DFT results

Within PET-OMat-S (machine-learned potential), CrMoB4 (P-6m2) is found to have a volume of the conventional unit cell (Z = 2) of 102.6 Å³ and a volume per atom of 8.548 Å³. Within DFT-r2SCAN, Cu3TaSe2S2 (Cmm2) is found to have a volume of the conventional unit cell (Z = 2) of 347.9 Å³ and a volume per atom of 21.74 Å³. La3Fe2Si7 (Cmmm) was studied in DFT-r2SCAN, where its volume of the conventional unit cell equals 454.6 Å³, its number of atoms in the cell equals 24 and its volume per atom equals 18.94 Å³. monoclinic TiCuTlTe3 (P2_1/m) was studied in DFT-r2SCAN, where its volume of the conventional unit cell (Z = 2) equals 334.8 Å³. Within DFT-HSE06, Sr2PtAuAl12 (I4/mmm) is found to have a volume of the conventional unit cell of 645.9 Å³ and a number of atoms in the cell of 32. Within DFT-PBE, hexagonal ReNbSi (P-62m) is found to have a volume of the conventional unit cell of 135.4 Å³, a number of atoms in the cell of 9 and a volume per atom of 15.04 Å³. triclinic Ti3HfO8 (P-1) was studied in DFT-r2SCAN, where its volume of the conventional unit cell equals 245.3 Å³ and its number of formula units Z equals 2. trigonal Cu2Ni (P-3m1) was studied in OFR2, where its volume of the conventional unit cell (Z = 1) equals 32.80 Å³ and its volume per atom equals 10.93 Å³. Within HSEsol, trigonal GeRu2O6 (P-31m) (remark: doubtful) is found to have a volume of the conventional unit cell of 86.41 Å³ and a number of formula units Z of 1. Within DFT-r2SCAN, tetragonal SnGeAs2 (I-42d) (remark: doubtful: it relaxed to a cell whose proportions differ from the given one's by over 8%) is found to have a volume of the conventional unit cell (16 atoms) of 409.3 Å³. Within DFT-PBE, orthorhombic VNaCl3 (Pnnm) is found to have a volume of the conventional unit cell of 503.4 Å³ and a number of formula units Z of 4. Na5Li3 (Im-3m) was studied in DFT-r2SCAN, where its volume of the conventional unit cell (16 atoms) equals 504.8 Å³.